First-principles data

- alpha-stannous sulfide (Pnma, no. 62), tin antisite on the sulfur site, in the growth that favours it most: r2SCAN+rVV10 with HSE06 band edges (remark: further charges may be stable) formation energy with Fermi level in mid gap 1.52 eV
- Sr6CaZr(BO3)6 (R-3), O vacancy, site 18f at 0.01 0.26 0.19, in the growth that favours it most: r2SCAN with HSE06 band edges formation energy with Fermi level in mid gap 0.59 eV
- wakefieldite (yttrium vanadate), oxygen vacancy, in the growth that favours it most: r2SCAN with HSE06 band edges (remark: further charges may be stable) formation energy with Fermi level in mid gap 0.43 eV
- YSc$_3$Se$_6$ (P2$_1$/m, no. 11), hydrogen at an interstitial site, in the growth that favours it most: r2SCAN with HSE06 band edges formation energy with Fermi level in mid gap 1.16 eV
- AgZn$_2$AlS$_4$ (I$\bar{4}$2m, no. 121), magnesium-on-aluminum substitution, in the growth that favours it most: r2SCAN with HSE06 band edges formation energy with Fermi level in mid gap 0.27 eV
- Cs$_2$Ni$_3$S$_4$ (P6$_3$/mmc, no. 194), nickel vacancy, in the growth that favours it most: r2SCAN+rVV10 with HSE06 band edges (remark: further charges may be stable) formation energy with Fermi level in mid gap 1.30 eV
- Ag$_2$Ga$_2$TeSe$_3$ (C2, no. 5), nitrogen-on-tellurium substitution, in the growth that favours it most: r2SCAN+rVV10 with HSE06 band edges formation energy with Fermi level in mid gap 2.47 eV
- Li$_7$TaO$_6$ (R3, no. 146), erbium-on-lithium substitution, site 3a at 0 0 0, in the growth that favours it most: r2SCAN with HSE06 band edges (remark: further charges may be stable) formation energy with Fermi level in mid gap -0.31 eV
- monoclinic hafnium(IV) oxide (P2$_1$/c, no. 14), bromine-on-oxygen substitution, site 4e at 0.43 0.17 0.66, in the growth that favours it most: r2SCAN with HSE06 band edges formation energy with Fermi level in mid gap 2.21 eV
- fluorite ceric oxide, aluminum at an interstitial site, in the growth that favours it most: r2SCAN with HSE06 band edges (remark: further charges may be stable) formation energy with Fermi level in mid gap 0.75 eV
- Mg$_5$CdO$_6$ (C2/m, no. 12), aluminum-on-magnesium substitution, site 2a at 0 0 0, in the growth that favours it most: r2SCAN with HSE06 band edges formation energy with Fermi level in mid gap 0.40 eV
- La2MgGeO6 (R-3), La on Mg's site, in the growth that favours it most: r2SCAN with HSE06 band edges formation energy with Fermi level in mid gap 3.79 eV
- Mg$_3$ZnO$_4$ (Cm, no. 8), hydrogen at an interstitial site, in the growth that favours it most: r2SCAN with HSE06 band edges formation energy with Fermi level in mid gap 1.01 eV
- Na$_2$Se$_3$ (disodium triselenide) (Pnma, no. 62), fluorine-on-selenium substitution, site 4c at 0.25 0.25 0.84, in the growth that favours it most: r2SCAN with HSE06 band edges formation energy with Fermi level in mid gap 1.36 eV
- Al$_8$SbAs$_7$ (F$\bar{4}$3m, no. 216), oxygen-on-arsenic substitution, site 24g at 0.5 0.25 0.25, in the growth that favours it most: r2SCAN with HSE06 band edges (remark: further charges may be stable) formation energy with Fermi level in mid gap 2.82 eV
- Bi$_6$SeO$_{12}$ (R$\bar{3}$, no. 148), native bismuth interstitial, in equilibrium with the phases into which the crystal would decompose: r2SCAN with HSE06 band edges (remark: further charges may be stable) formation energy with Fermi level in mid gap 2.35 eV
- α-BeI2 (Ibam), Se on I's site, in equilibrium with the phases into which the crystal would decompose: r2SCAN+rVV10 with HSE06 band edges formation energy with Fermi level in mid gap 1.41 eV
- AuInS (P2$_1$/c, no. 14), sulfur antisite on the indium site, in the growth that favours it most: r2SCAN with HSE06 band edges formation energy with Fermi level in mid gap 3.03 eV
- Cd$_3$BeTe$_4$ (P$\bar{4}$3m, no. 215), fluorine-on-tellurium substitution, in the growth that favours it most: r2SCAN+rVV10 with HSE06 band edges formation energy with Fermi level in mid gap 1.95 eV
- Ba$_3$P$_6$O$_6$N$_8$ (P$\bar{3}$, no. 147), hydrogen at an interstitial site, in the growth that favours it most: r2SCAN with HSE06 band edges formation energy with Fermi level in mid gap 1.44 eV
- tetragonal yttrium orthoniobate (I4$_1$/a, no. 88), native oxygen interstitial, in the growth that favours it most: r2SCAN with HSE06 band edges formation energy with Fermi level in mid gap 2.29 eV
- Cu$_6$Zn$_3$As$_4$S$_{12}$ (R3, no. 146), copper vacancy, site 9b at 0.04 0.59 0, in the growth that favours it most: r2SCAN with HSE06 band edges formation energy with Fermi level in mid gap -0.03 eV
- Ca$_6$GaN$_5$ (P6$_3$/mcm, no. 193), native nitrogen interstitial, in the growth that favours it most: r2SCAN with HSE06 band edges (remark: further charges may be stable) formation energy with Fermi level in mid gap 1.31 eV
- As2SeS2 (P21/c), N on S's site, site 4e at 0.37 0.63 0.38, in the growth that favours it most: r2SCAN+rVV10 with HSE06 band edges (remark: further charges may be stable) formation energy with Fermi level in mid gap 2.70 eV